## BaGaSnH (P3m1), 119Sn Mössbauer spectrum
r2SCAN results
Sn Mössbauer shift δ (w.r.t. CaSnO₃ or SnO₂): 1.86 mm/s
nuclear quadrupole splitting of Sn: 1.30 mm/s
tin electric field gradient (Vzz): -15.7 ×10²¹ V/m²
EFG asymmetry (Sn): 0.00

## tetragonal InCsCl₄ (I4₁/a)
r2SCAN+rVV10 results
mean atoms-in-molecules (AIM) charge on Cs: 0.89 e
mean atoms-in-molecules (AIM) charge on In: 1.70 e
mean atoms-in-molecules (AIM) charge on Cl: -0.65 e

## hexagonal InPd₂Sr (P6₃/mmc), (10-10) facet, 11.9 Å film
r2SCAN results
mean NN distance: 2.787 Å
slab thickness d between the centres of the outermost atoms: 10.04 Å
smallest interatomic separation: 2.679 Å

## monoclinic CoLiKCl₄ (P2₁/m)
r2SCAN+U+rVV10 results
dNN(Co–Cl): 2.26 Å
dNN(Li–Cl): 2.37 Å
dNN(K–Cl): 3.06 Å

## triclinic C₁₈H₁₈N₈NiO₂ (P-1)
r2SCAN+rVV10 results
second-order elastic constant C24: 0.6 GPa
second-order elastic constant C25: 3.3 GPa
second-order elastic constant C26: 2.3 GPa
second-order elastic constant C34: -5.4 GPa
second-order elastic constant C35: 14.8 GPa
second-order elastic constant C36: -1.1 GPa

## monoclinic CrAl₂N₃ (C2/m)
HSE06 results
largest single-site spin moment (m_max): 2.571 Bohr magnetons

## tetragonal Ir₅MnMg₂B₂ (P4/mbm)
r2SCAN results
heat of formation: -0.53 eV per atom

## orthorhombic Zn₂Ir (Cmcm)
r2SCAN results
electronic DOS at the Fermi energy: 0.20 per eV per atom

## orthorhombic VBaSe₃ (Cmc2₁)
HSE06 results
theoretical bandgap: 0.15 eV

## tetragonal PtLa₅Se₄ (I4/mmm)
r2SCAN+rVV10 results
dNN(La–Pt): 2.96 Å
dNN(La–Se): 3.04 Å

## triclinic InAu₂SbSe₄ (P1)
r2SCAN+rVV10 results
B/G ratio: 3.13
longitudinal wave speed cL: 2.18 km s⁻¹
speed of sound (transverse waves): 1.03 km s⁻¹
mean acoustic wave velocity: 1.16 km s⁻¹
Debye temp.: 114 K
minimum lattice thermal conductivity: 0.26 W/(m K)

## cubic Al₄₁V₄ (F-43m)
r2SCAN results
remark: metallic, and in good metals electrons carry most of the heat
B/G ratio: 1.90
longitudinal wave speed cL: 7.45 km s⁻¹
speed of sound (transverse waves): 4.14 km s⁻¹
mean acoustic wave velocity: 4.62 km s⁻¹
Debye temp.: 541 K
minimum lattice thermal conductivity: 1.4 W/(m K)

## stannite GaZn₂CuSe₄, (110) facet
HSE06, as a correction to r2SCAN+rVV10 results
surface ionization energy (HSE06): 5.87 eV
E_vac − E_CBM (HSE06, most stable face): 4.01 eV

## monoclinic PrTl₃S₃ (P2₁/m)
r2SCAN+rVV10 results
average electron effective mass: 0.33 mₑ

## NbRhIrGa (I-4m2), 193Ir Mössbauer spectrum
r2SCAN results
δ(Ir) relative to metallic Ir: 0.28 mm/s

## tetragonal SnGeS₄ (I-4)
HSE06 results
remark: without LO-TO splitting
highest-frequency Γ mode without LO–TO splitting: 400 cm^-1

## orthorhombic In₂Te (Cmcm), -1% biaxial strain in the (100) plane
PBEsol results
atomic volume: 29.1 Å^3/atom

## monoclinic BiTeS (C2/m)
r2SCAN + SOC results
remark: The undoped crystal's own electrons and holes change the coefficient by 10 μV/K or more up to 10²⁰ per cm³ at 300 K, up to 10²⁰ at 600 K and up to 10²¹ at 900 K, and the second set's often at heavier doping and lower temperature too. Those values, of which some even have their sign reversed, hang on the overlap, and on giving electrons and holes the same relaxation time. r2SCAN can close a real gap. HSE06 gives these bands no gap
S_undoped(300 K): -77 uV/K
S_undoped(600 K): -111 uV/K
S_undoped(900 K): -116 uV/K

## diamond-cubic Ge (Fd-3m), holes
HSE06 + SOC results
peak τ-scaled power factor σS²/τ at 300 K: 7.4 ×10¹⁰ W/(m K² s)
peak τ-scaled power factor σS²/τ at 600 K: 26 ×10¹⁰ W/(m K² s)
peak τ-scaled power factor σS²/τ at 900 K: 53 ×10¹⁰ W/(m K² s)

## β-Al1.5In0.5O3/β-In0.25Ga1.75O3 on β-Al0.25In0.25Ga1.5O3(010)
a dielectric-dependent hybrid + SOC results
ΔEc (β-In₀.₂₅Ga₁.₇₅O₃ relative to β-Al₁.₅In₀.₅O₃): -1.050 eV
theoretical energy gap of β-Al₁.₅In₀.₅O₃: 6.008 eV
theoretical energy gap of β-In₀.₂₅Ga₁.₇₅O₃: 4.789 eV

## orthorhombic KPO₂F₂ (Pnma), (100) facet, a half layer of F termination above K, from the bulk band edges
r2SCAN results
surface ionization potential: 7.40 eV

## orthorhombic ZnAu₁₄Mn (Amm2)
r2SCAN results
partial DOS of Mn 3d states at EF per eV and Mn atom: 0.33
partial DOS of Au 5d states at EF per eV and Au atom: 0.087
partial DOS of Zn 3d states at EF per eV and Zn atom: 0.006

## ScWRu2 (P4/mmm)
r2SCAN results
Im ε_inter at ħω = 0.5 eV: 48
Im ε_inter at ħω = 0.75 eV: 29
Im ε_inter at ħω = 1 eV: 34
Im ε_inter at ħω = 1.25 eV: 25
Im ε_inter at ħω = 1.5 eV: 23
Im ε_inter at ħω = 2 eV: 36

## In3AlGaPAs4 (C2), -3% biaxial strain in the (100) plane
HSE06 results
remark: doubtful: the cell may not be fully relaxed
atomic volume: 24.5 Å^3/atom

## CrRh4AuGa2 (P4/mmm)
r2SCAN results
log-log slope of magnetic moment versus volume: 1.27
bulk modulus B: 206 GPa

## orthorhombic Zn₃Y₃Si (Imm2)
r2SCAN results
atomic volume: 22.0 Å^3/atom

## orthorhombic Cu₅Pd₆Ge (Cmmm)
r2SCAN results
optical dielectric constant (real part, 633 nm): -9.4
ε2 at 633 nm: 18

## diamond cubic Si (Fd-3m), Al on Si's site next to Au on Si's site
HSE06 results
remark: another spin is within 0.1 eV
total magnetisation (charge state 0): 2 Bohr magnetons

## BeGeAsP (I212121)
HSE06 + SOC results
undoped conductivity σ along lattice vector a divided by scattering time τ at 600 K: 1.2e-05 ×10¹⁸ per Ω m s
undoped conductivity σ along lattice vector a divided by scattering time τ at 900 K: 0.0020 ×10¹⁸ per Ω m s
intrinsic b-axis conductivity normalised by the relaxation time τ at 600 K: 1.1e-05 ×10¹⁸ per Ω m s
intrinsic b-axis conductivity normalised by the relaxation time τ at 900 K: 0.0019 ×10¹⁸ per Ω m s
ratio of c-axis electrical conductivity to relaxation time at 600 K without doping: 8.1e-06 ×10¹⁸ per Ω m s
ratio of c-axis electrical conductivity to relaxation time at 900 K without doping: 0.0014 ×10¹⁸ per Ω m s

## Mo4Au (Fmmm)
PET-OMat-S (machine-learned potential) results
frequency of the lowest Γ-point optical mode (negative values denote imaginary frequencies): -44.40 cm^-1

## monoclinic V₂CaO₆ (C2/m)
HSE06 results
theoretical bandgap: 4.55 eV

## orthorhombic CrMo₃V₂ (Cmmm)
r2SCAN results
Im ε_inter at ħω = 0.5 eV: 39
Im ε_inter at ħω = 0.75 eV: 38
Im ε_inter at ħω = 1 eV: 40
Im ε_inter at ħω = 1.25 eV: 40
Im ε_inter at ħω = 1.5 eV: 33
Im ε_inter at ħω = 2 eV: 31